DFT results

Na6SbBi in P-6m2
functional: PET-MAD-S 1.6 (machine-learned potential)
unit cell volume (Z = 1): 239.0 Å³
volume per atom: 29.87 Å³

alpha-N in Pa-3
functional: r²SCAN+D3(BJ)
remark: doubtful: two programs disagree under rev-vdW-DF2
unit cell volume: 157.9 Å³
number of atoms in the cell: 8

Nb2WSi3C6 in P3m1
functional: r2SCAN meta-GGA
unit cell volume: 144.8 Å³
number of formula units Z: 1

Ta2NiPd9 in P4/mmm
functional: r2SCAN meta-GGA
unit cell volume: 178.8 Å³
number of atoms in the cell: 12
volume per atom: 14.90 Å³

Ga3N2Sb in P3m1
functional: PET-MAD-S 1.6 (machine-learned potential)
unit cell volume: 192.0 Å³
number of atoms in the cell: 12
volume per atom: 16.00 Å³

BaAg4Se3 in Cmcm
functional: MACE-MPA-0 (machine-learned potential)
unit cell volume (32 atoms): 800.4 Å³
volume per atom: 25.01 Å³

PbGeAs2 in R3m
functional: PBE+D3(BJ)
unit cell volume (hexagonal axes, Z = 3): 360.0 Å³
volume per atom: 30.00 Å³

Mo2Mn3Si in R-3m
functional: DFT (PBEsol)
unit cell volume (hexagonal axes, Z = 3): 221.1 Å³
volume per atom: 12.28 Å³

Zr4Fe7Ge6 in Im-3m
functional: PET-OMat-S (machine-learned potential)
unit cell volume (Z = 2): 498.2 Å³

CrTaS4 in Cmmm
functional: SevenNet-l3i5 (machine-learned potential)
unit cell volume (12 atoms): 223.1 Å³
volume per atom: 18.59 Å³

In3Mn3V2O14 in P31m
functional: PBE+U
unit cell volume (22 atoms): 311.7 Å³
volume per atom: 14.17 Å³

Ta2Te3 in C2/m
functional: r²SCAN+rVV10
unit cell volume (Z = 4): 529.4 Å³

Cs2CuAuCl6 in I4/mmm
functional: DFT (PBEsol)
unit cell volume: 538.5 Å³
number of atoms in the cell: 20

CsZnTlF4 in I4mm
functional: HSE06 hybrid DFT
unit cell volume (Z = 2): 264.7 Å³
volume per atom: 18.90 Å³

HfZrTi8Mn2 in P-1
functional: PET-OMat-S (machine-learned potential)
unit cell volume: 201.6 Å³
number of atoms in the cell: 12

MoSi2-type Ti2Pd in I4/mmm
functional: GAM
unit cell volume (6 atoms): 98.52 Å³
volume per atom: 16.42 Å³

RbRhPb3 in P63/mmc
functional: r²SCAN+rVV10
unit cell volume (10 atoms): 290.0 Å³

AlSiTe3 in P-31m
functional: rVV10
unit cell volume (Z = 2): 299.2 Å³

GeSi5N8 in F-43m
functional: GFN1-xTB (tight binding)
unit cell volume: 517.1 Å³
number of formula units Z: 4

Ti2WCo3Ge3 in Amm2
functional: r2SCAN meta-GGA
remark: doubtful
unit cell volume: 241.2 Å³
number of atoms in the cell: 18

MoZr2TiSi8 in Amm2
functional: DFT (PBEsol)
unit cell volume (24 atoms): 361.6 Å³

Ge2PbSiN4 in I-4
functional: DFT (PBE)
unit cell volume (Z = 2): 223.3 Å³
volume per atom: 13.95 Å³

alpha-HfNBr
functional: PET-OMAD-S+D3(BJ) (machine-learned potential)
unit cell volume (Z = 2): 118.5 Å³

TlAgMn2Te4 in Imma
functional: r²SCAN+rVV10
unit cell volume (32 atoms): 834.9 Å³

Na7(HPO4)2(PO4) in Pmn21
functional: r2SCAN meta-GGA
unit cell volume (Z = 2): 611.5 Å³

CsLi2TeCl in I4mm
functional: DFT (PBEsol)
unit cell volume: 282.5 Å³
number of atoms in the cell: 10

NaAgTlPO4 in I-4
functional: r2SCAN meta-GGA
unit cell volume: 233.7 Å³
number of atoms in the cell: 16
volume per atom: 14.61 Å³

Cs6H3IBr2 in C2/m
functional: r²SCAN+rVV10
unit cell volume (24 atoms): 967.4 Å³

Ac3SbSe3 in Pnma
functional: r²SCAN+rVV10
unit cell volume: 968.5 Å³
number of formula units Z: 4

LuMnCoSi2 in P4/nmm
functional: r2SCAN meta-GGA
unit cell volume: 145.2 Å³
number of formula units Z: 2

PdTe2 in P-3m1
functional: revTPSS
unit cell volume (Z = 1): 72.87 Å³

GdHBr in R-3m
functional: r²SCAN+rVV10
unit cell volume (hexagonal axes): 374.2 Å³
number of atoms in the cell: 18